First-principles data

CaPbSe2 (I41/amd) / HSE06 hybrid DFT / density-of-states mass of the holes in HSE06 1.29 mₑ / density-of-states mass of the electrons in HSE06 1.21 mₑ / complexity factor of the holes in HSE06 14.1 / hole mass in HSE06, in the lightest direction 0.15 mₑ / hole mass in HSE06, in the heaviest direction 5.73 mₑ / least vertical distance from the holes' band to the next, near its edge, in HSE06 0.03 eV
ZnSiAs2 (zinc silicon arsenide) (I212121, orthorhombic), carriers: holes / HSE06 with spin-orbit coupling where it matters, at 300 K / density-of-states mass of the holes in HSE06 0.38 mₑ
β-silicon carbide / HSE06 with spin-orbit coupling where it matters, at 300 K / density-of-states mass of the holes in HSE06 2.84 mₑ
CaCuO2 (Cmcm) / HSE06 hybrid DFT (remark: without spin-orbit coupling) / density-of-states mass of the holes in HSE06 3.08 mₑ / complexity factor of the holes in HSE06 5.1 / hole mass in HSE06, in the lightest direction 0.44 mₑ / hole mass in HSE06, in the heaviest direction 42.31 mₑ / least vertical distance from the holes' band to the next, near its edge, in HSE06 0.03 eV / assured complexity factor of the holes in HSE06 5.1